Computed values

## amorphous SiO2/largely crystalline HfO2 stack with an Mg–Nb oxide layer (50% Mg, 50% Nb) at a total cation areal density of 10.9×10¹⁴ cm⁻²
r2SCAN results
remark: a learned potential made the glass; this method failed its lab check
threshold voltage shift: -0.160 V
thickness added by the inserted layer: 3.581 Å
formation energy per cation from the crystalline oxide: -0.017 eV

## amorphous SiO2/largely crystalline HfO2 with a layer of Sn oxide at 3.6×10¹⁴ cations/cm²
r2SCAN results
remark: a learned potential made the glass; this method failed its lab check
threshold voltage shift: -0.082 V
thickness added by the inserted layer: 1.426 Å
formation energy per cation from the crystalline oxide: 0.918 eV

## a-SiO2/largely crystalline HfO2 stack with a dipole layer of 50% Cs/50% Nb oxide
r2SCAN results
remark: a learned potential made the glass
threshold voltage shift: -1.120 V
thickness added by the inserted layer: 3.677 Å
formation energy per cation from the crystalline oxide: -1.260 eV

## a-SiO2/a-HfO2 (oxide layer: 50% Pa + 50% Ti)
r2SCAN results
remark: a learned potential made the glass
threshold voltage shift: -0.141 V
thickness added by the inserted layer: 2.87 Å
formation energy per cation from the crystalline oxide: 0.173 eV